At the DFT (PBE) level, O4 Si1 Ti1 in P-421m shows a mean electronic relative permittivity of 5.890.
According to DFT (PBE), Li2 O6 Sb1 Ta1 in R-3 has a mean electronic relative permittivity of 4.652, a long-wavelength refractive index (mean over directions) of 2.157 and a birefringence (extraordinary less ordinary index) of 0.083.
According to DFT (PBEsol), wurtzite InP (remark: doubtful) has a mean electronic relative permittivity of 11.39 and a long-wavelength refractive index (mean over directions) of 3.375. Measurements on InP (F-43m) find an electronic permittivity of 9.6 (300 K) and a refractive index of 3.17 (at 1500 nm).
According to DFT (PBEsol), B1 Ga1 P2 in P3m1 (remark: doubtful) has a mean electronic relative permittivity of 10.50, a mean lattice thermal conductivity at 300 K of 57.75 W/(m K), a lattice thermal conductivity across the c axis at 300 K of 63.03 W/(m K), a lattice thermal conductivity along the c axis at 300 K of 47.19 W/(m K), a mean lattice thermal conductivity at 300 K with a single isotope of each element of 61.32 W/(m K) and a long-wavelength refractive index (mean over directions) of 3.240.
According to DFT-LDA, Ba1 Cd3 F8 in Pm-3m has a mean electronic relative permittivity of 2.842, a long-wavelength refractive index (mean over directions) of 1.686 and a birefringence (extraordinary less ordinary index) of 0.000.
At the DFT (PBEsol) level, C2 Si1 Ti1 in P3m1 (remark: doubtful) shows a mean electronic relative permittivity of 13.96 and a long-wavelength refractive index (mean over directions) of 3.736.
According to DFT (PBE), rutile TiO2 in P42/mnm has a mean electronic relative permittivity of 7.927 and a long-wavelength refractive index (mean over directions) of 2.815. As measured, it has an electronic permittivity of 7.37 (rutile, weighted mean over directions) and a refractive index of 2.9 (rutile, larger of the two principal indices).
At the DFT (PBEsol) level, Sn1 Sr3 Te4 in Pm-3m (remark: doubtful) shows a mean electronic relative permittivity of 10.21 and a long-wavelength refractive index (mean over directions) of 3.195.
According to DFT (PBEsol), Be2 Hg1 S3 in P3m1 (remark: doubtful) has a mean electronic relative permittivity of 6.867 and a long-wavelength refractive index (mean over directions) of 2.620.
According to r2SCAN meta-GGA, Mg1 S5 Zn4 in Imm2 has a mean electronic relative permittivity of 5.051 and a long-wavelength refractive index (mean over directions) of 2.248.
According to DFT-LDA, Al2 Ga1 In1 N4 in P-42m ((001) in-plane biaxial strain of +1%) has a mean electronic relative permittivity of 5.660.
At the DFT (PBEsol) level, zinc-blende CdS in F-43m (+1.5% equibiaxial strain in (111), other strain components zero) (remark: doubtful) shows a mean electronic relative permittivity of 6.567 and a long-wavelength refractive index (mean over directions) of 2.563. Experiment gives unstrained CdS (hawleyite, F-43m) a refractive index of 2.5 (at 589 nm). Experiment gives unstrained CdS (zincblende, F-43m) an electronic permittivity of 5.27.